Simulation summary

With RPBE, we obtain for D024 Pd$_3$Zr in P6$_3$/mmc a volume of the unit cell of 267.7 Å³ and a number of formula units Z of 4.
With DFT (r2SCAN), we obtain for Na$_4$GeS$_4$ in P$\bar{4}$2$_1$c a volume of the unit cell of 407.2 Å³ and a number of atoms in the cell of 18.